N-type carriers in HgCdTe2 (I-42d, #122) was studied in r2SCAN+SOC (remark: The undoped crystal's own electrons and holes change the coefficient by 10 μV/K or more up to 10¹⁸ per cm³ at 600 K and up to 10¹⁸ at 900 K, and the second set's often at heavier doping and lower temperature too. Those values hang on the gap, and on giving electrons and holes the same relaxation time. r2SCAN usually makes a gap too narrow. HSE06 gives these bands a gap of 0.48 eV), where its thermopower S with 1e+18 carriers/cm³ at 600 K equals -122 μV/K and its thermopower S with 1e+19 carriers/cm³ at 600 K equals -77 μV/K.
Within SevenNet-l3i5 (machine-learned potential), Y3SeS2F3 (R32, #155) is found to have a mean atomic volume of 17.5 Å³/atom.